DFT results

We ran r²SCAN+rVV10 on a-SiO₂–Y₂O₃–Al₂O₃ (58.2 mol% SiO₂, 23.4 mol% Y₂O₃, 18.4 mol% Al₂O₃) (remark: a learned potential made the glass) and found that its volumetric mass density is 3.663 g/cm^3, its Young's modulus of elasticity is 98.784 GPa, its mean cation coordination number is 4.978, its average bond length is 1.979 angstrom and its formation energy is -3.337 eV per atom.

We ran DFT (r2SCAN) on BaMg₂ZnSi in I4mm and found that its Re ε_r at 633 nm wavelength is -1.7 and its absorptive part ε_2 of the complex permittivity for 633 nm light is 23.

We ran DFT (r2SCAN) on BaGa2SiS6 in P1 and found that its average frequency weighted by the Ba partial VDOS is 56 cm-1, its average frequency weighted by the Ga partial VDOS is 185 cm-1, its average frequency weighted by the Si partial VDOS is 399 cm-1 and its average frequency weighted by the S partial VDOS is 253 cm-1.

When SrRuAl₁₁ in C2/m is calculated with DFT (r2SCAN), the bulk resistivity times mean free path along the axis where the product is largest is 20.6 ×10⁻¹⁶ Ω m².

We ran DFT (r2SCAN) on MgPt₇In₂P₂ in I4/mmm and found that its formation enthalpy is -0.59 eV per atom.

When S on F's site in Sn3F8 in P21/c (site 4e at 0.31 0.04 0.14, in the growth that favours it most) is calculated with r²SCAN+rVV10 with HSE06 band edges, the formation energy (E_F = E_g/2) is 0.93 eV.

When CdMnTeO₆ in P3̄1c is calculated with r²SCAN+U, the nearest-neighbour Mn–O distance is 1.90 angstrom, the nearest-neighbour Te–O distance is 1.93 angstrom and the nearest-neighbour Cd–O distance is 2.32 angstrom.

When Li5V2N5 in C2/m is calculated with DFT (r2SCAN) (remark: has imaginary modes; without LO-TO splitting), the highest-frequency Γ mode without LO–TO splitting is 972 cm-1.

When fluorite-type SrCl₂ in Fm3̄m is calculated with r²SCAN+rVV10, the 1D u_rms(Sr) at 0 K is 0.046 angstrom and the 1D u_rms(Cl) at 0 K is 0.059 angstrom.

We ran r²SCAN+U on MnSb2O6 in P-31m (at 600 K) and found that its percentage ratio of third-order to harmonic forces under classical thermal sampling is 18, its percent of heat-carrying phonon scattering due to four-phonon processes is 10 and its wave-like tunneling share of κ_L in percent is 7.

We ran PET-OMat-S (machine-learned potential) on Fe₁₃Ge₃ in Pm3̄m (+1.5% uniaxial strain along [111]) and found that its cell volume per atom is 11.8 Å3/atom.

When Fe₂IrB₂ in P4/mbm is calculated with DFT (r2SCAN), the ρ_calc is 10.99 g/cm^3, the ΔE vs. competing phases is 88 meV/atom, the cohesive energy per atom is 5.93 eV per atom and the density of states at the Fermi energy is 0.55 per eV per atom.

When the (100) surface of Mg3CdTe4 in P-43m (ending in Mg (out of MgCd) over 2 Te and, on the other side, ending in Cd (out of MgCd) over 2 Te) is calculated with r²SCAN+rVV10, the mean surface energy γ is 0.55 J m-2, the height of occupied surface states above the valence-band maximum (VBM) is 0.75 eV and the average isotropic surface stress (positive = tensile) is -0.3 N/m.

When a-Ta₂O₅–SiO₂–TeO₂ (47.1 mol% Ta₂O₅, 44.1 mol% SiO₂, 8.8 mol% TeO₂) is calculated with r²SCAN+rVV10 (remark: a learned potential made the glass), the volumetric mass density is 5.870 g/cm^3, the Young's modulus of elasticity is 80.074 GPa, the mean cation coordination number is 4.978, the average bond length is 1.866 angstrom and the formation energy is -2.881 eV per atom.

When a neutral Cu interstitial in MgHg3Se2Te2 in Pmm2 (32-atom cell, from the pure elements) is calculated with r²SCAN+rVV10, the E_form is 1.34 eV.

When KHoS2 in R-3m is calculated with r²SCAN and r²SCAN+rVV10, the clamped-ion dielectric permittivity ε(∞) is 4.51, the phonon contribution to the static permittivity is 6.38, the refractive index is 2.12, the birefringence is 0.253, the reflectance R (hν < E_g) is 0.129 and the high-frequency polarizability α_∞ is 12.9 Å³ per formula unit.